Computed values

Hf2Zr3MoN6 in P-62m, No. 189
functional: SevenNet-l3i5 (machine-learned potential)
Hill-averaged shear modulus GH: 119.9 GPa
VRH-averaged elastic modulus E: 312.3 GPa
C11: 415.3 GPa
C12: 186.5 GPa
C13: 173.9 GPa
C33: 468.1 GPa

FeAlGe in I4mm, No. 107
functional: SevenNet-0 (machine-learned potential)
Hill-averaged shear modulus GH: 46.37 GPa
VRH-averaged elastic modulus E: 126.5 GPa
relative energy vs. the P4/nmm polymorph: 117.3 meV per atom
Poisson's ratio (Voigt–Reuss–Hill average): 0.364
polycrystalline longitudinal elastic wave velocity vl: 5.737 km s⁻¹
polycrystalline transverse sound velocity: 2.649 km s⁻¹

CaAl2P2 in R-3m, No. 166
functional: SevenNet-0 (machine-learned potential)
Hill-averaged shear modulus GH: 33.20 GPa
VRH-averaged elastic modulus E: 86.76 GPa
C11: 136.7 GPa
C12: 57.54 GPa
C13: 44.71 GPa
C33: 111.4 GPa

Pb6SSe4Te in P3m1, No. 156
functional: PET-OMat-S (machine-learned potential)
Hill-averaged shear modulus GH: 22.41 GPa
VRH-averaged elastic modulus E: 57.34 GPa
C11: 71.42 GPa
C12: 24.07 GPa
C13: 34.47 GPa
C33: 60.73 GPa

CaMgGa2 in Fm-3m, No. 225
functional: SevenNet-l3i5 (machine-learned potential)
Hill-averaged shear modulus GH: 20.16 GPa
VRH-averaged elastic modulus E: 53.43 GPa
C11: 68.42 GPa
C12: 42.28 GPa
C44: 26.95 GPa
Poisson's ratio (Voigt–Reuss–Hill average): 0.325

Ga2Al2BN5 in R3m, No. 160
functional: PET-OMAD-S (machine-learned potential)
Hill-averaged shear modulus GH: 85.00 GPa
VRH-averaged elastic modulus E: 224.2 GPa
C11: 302.4 GPa
C12: 195.0 GPa
C13: 97.45 GPa
C33: 482.2 GPa

CsRbCd2SbBi in Pma2, 2 + 2 superlattice
functional: PET-OMat-S (machine-learned potential)
Hill-averaged shear modulus GH: 9.15 GPa
VRH-averaged elastic modulus E: 23.16 GPa
Poisson's ratio (Voigt–Reuss–Hill average): 0.266
polycrystalline longitudinal elastic wave velocity vl: 2.260 km s⁻¹
polycrystalline transverse sound velocity: 1.277 km s⁻¹
θD^el: 125.6 K

Cd3Hg2Zn2Te7 in R3m, No. 160
functional: DFT-PBEsol
Hill-averaged shear modulus GH: 15.66 GPa
VRH-averaged elastic modulus E: 41.92 GPa
C11: 66.81 GPa
C12: 32.09 GPa
C13: 29.00 GPa
C33: 75.36 GPa

MoPd4Au3 in I4/mmm
functional: PET-OMat-S (machine-learned potential)
Hill-averaged shear modulus GH: 53.39 GPa
VRH-averaged elastic modulus E: 144.3 GPa
highest phonon frequency at q = 0 for the cell used in the calculation: 203.0 cm-1
Poisson's ratio (Voigt–Reuss–Hill average): 0.352
polycrystalline longitudinal elastic wave velocity vl: 4.049 km s⁻¹
polycrystalline transverse sound velocity: 1.936 km s⁻¹

MgTiF6 in Fm-3m
functional: PET-MAD-S 1.6+D3(BJ) (machine-learned potential)
Hill-averaged shear modulus GH: 44.61 GPa
VRH-averaged elastic modulus E: 113.5 GPa
C11: 214.5 GPa
C12: 17.38 GPa
C44: 24.54 GPa
Poisson's ratio (Voigt–Reuss–Hill average): 0.272

Re2As3P5 in P1, No. 1
functional: DFT-PBEsol
Hill-averaged shear modulus GH: 93.24 GPa
VRH-averaged elastic modulus E: 231.0 GPa
Poisson's ratio (Voigt–Reuss–Hill average): 0.239
polycrystalline longitudinal elastic wave velocity vl: 6.085 km s⁻¹
polycrystalline transverse sound velocity: 3.564 km s⁻¹
θD^el: 457.4 K

GaBAsSb in Pmm2, No. 25
functional: PET-OMAD-S (machine-learned potential)
Hill-averaged shear modulus GH: 41.93 GPa
VRH-averaged elastic modulus E: 106.9 GPa
Poisson's ratio (Voigt–Reuss–Hill average): 0.275
HV (empirical estimate): 6.331 GPa
polycrystalline longitudinal elastic wave velocity vl: 4.859 km s⁻¹
polycrystalline transverse sound velocity: 2.708 km s⁻¹

Sc2PtAg in P4/mmm, No. 123
functional: HSE12s
Hill-averaged shear modulus GH: 38.47 GPa
VRH-averaged elastic modulus E: 102.6 GPa
C11: 155.8 GPa
C12: 86.01 GPa
C13: 85.46 GPa
C33: 113.6 GPa

Au2AgAl in Immm, No. 71
functional: SevenNet-0 (machine-learned potential)
Hill-averaged shear modulus GH: 8.58 GPa
VRH-averaged elastic modulus E: 25.09 GPa
Poisson's ratio (Voigt–Reuss–Hill average): 0.462
polycrystalline longitudinal elastic wave velocity vl: 3.095 km s⁻¹
polycrystalline transverse sound velocity: 0.821 km s⁻¹
θD^el: 108.0 K

LaAgZnGa2 in I-4m2
functional: MACE-MPA-0 (machine-learned potential)
Hill-averaged shear modulus GH: 32.19 GPa
VRH-averaged elastic modulus E: 83.75 GPa
C11: 119.2 GPa
C12: 34.25 GPa
C13: 58.45 GPa
C33: 90.05 GPa

CsH in Fm-3m, on the lattice of RbH
functional: WC
Hill-averaged shear modulus GH: 9.98 GPa
VRH-averaged elastic modulus E: 25.31 GPa
C11: 48.45 GPa
C12: 3.08 GPa
C44: 5.33 GPa